{"formula": "TaCo4Zn3", "sg": "I4/mmm", "xc": "r²SCAN+SOC", "Co orbital magnetic moment (spin quantization axis along [1 −1 0]) [μ_B]": 0.064, "orbital moment μ_L of Co for spins parallel to the c axis [μ_B]": 0.056}
{"formula": "Mg4NiPt5", "sg": "P4/mmm", "xc": "r²SCAN+SOC", "orbital moment μ_L of Ni for spins parallel to the a axis [μ_B]": 0.068}
{"formula": "Ta4FeRu3", "sg": "I4/mmm", "xc": "r²SCAN+SOC", "orbital moment μ_L of Ta for spins parallel to the c axis [μ_B]": 0.006, "orbital moment μ_L of Fe for spins parallel to the c axis [μ_B]": 0.074}
{"formula": "MgNi3C", "sg": "Pm-3m", "xc": "r²SCAN+SOC", "orbital moment μ_L of Ni for spins parallel to the a axis [μ_B]": 0.007}
{"formula": "ZrFeCoSn", "sg": "F-43m", "xc": "r²SCAN+SOC", "orbital moment μ_L of Co for spins parallel to the c axis [μ_B]": 0.054, "orbital moment μ_L of Co for spins parallel to the a axis [μ_B]": 0.058}
{"formula": "Co2Ni5", "sg": "C2/c", "xc": "r²SCAN+SOC", "orbital magnetic moment of cobalt with spins along the b axis [μ_B]": 0.070}
{"formula": "Ni2Pd6Pt", "sg": "C2/m", "xc": "r²SCAN+SOC", "orbital magnetic moment of nickel with spins along the b axis [μ_B]": 0.074, "orbital magnetic moment of platinum with spins along the b axis [μ_B]": 0.130}
{"formula": "Y2Mn3FeGe4", "sg": "P-4m2", "xc": "r²SCAN+SOC", "orbital moment μ_L of Y for spins parallel to the c axis [μ_B]": 0.000}
{"formula": "TaVPt6", "sg": "P4/mmm", "xc": "r²SCAN+SOC", "orbital moment μ_L of V for spins parallel to the c axis [μ_B]": 0.044, "orbital moment μ_L of V for spins parallel to the a axis [μ_B]": 0.033}
{"formula": "Al4VO7", "sg": "Cmcm", "xc": "r²SCAN+SOC", "orbital moment μ_L of V for spins parallel to the c axis [μ_B]": -0.032, "orbital moment μ_L of V for spins parallel to the a axis [μ_B]": -0.032}
{"formula": "Zr2TiBi", "sg": "P4/mmm", "xc": "r²SCAN+SOC", "orbital moment μ_L of Ti for spins parallel to the a axis [μ_B]": -0.012}
{"formula": "NbFe2Ni", "sg": "P4/mmm", "xc": "r²SCAN+SOC", "orbital moment μ_L of Nb for spins parallel to the a axis [μ_B]": -0.015, "orbital moment μ_L of Ni for spins parallel to the a axis [μ_B]": 0.005}